Computed values

| Formula | Symmetry | Functional | Result |
|---|---|---|---|
| LTT NiPr2O4 | - | r²SCAN+U | electron mass (in the ab plane) 0.58 m_e; electron mass (along c) 0.87 m_e |
| SrRhP2O8 | C2/m, monoclinic | DFT (r2SCAN) | electron mass (along b) 2.7 m_e |
| Ca3MnN3 | P63/m | DFT (r2SCAN) | electron mass (in the ab plane) 2.6 m_e; electron mass (along c) 1.9 m_e |
| ThSr3Na2S6 | C2/m, monoclinic | r²SCAN+rVV10 | electron mass (at 2° from [101]) 0.44 m_e; electron mass (along b) 0.46 m_e; electron mass (at 2° from [10−1]) 1.2 m_e |
| C12H11Cl2HgNO3 | P-1, triclinic | r²SCAN+rVV10 | electron mass (along a) 2.1 m_e |
| NaLiZn2Cl6 | C2/c | r²SCAN+rVV10 | electron mass (along b) 0.53 m_e; electron mass (across that direction) 0.47 m_e |
| Pb3CaBr8 | R-3m, rhombohedral | r²SCAN+rVV10 | electron mass (in the ab plane) 0.33 m_e; electron mass (along c) 17 m_e |
| MnSbO4 | Pnc2, orthorhombic | r²SCAN+U | electron mass (along c) 2.2 m_e; electron mass (along b) 2.3 m_e |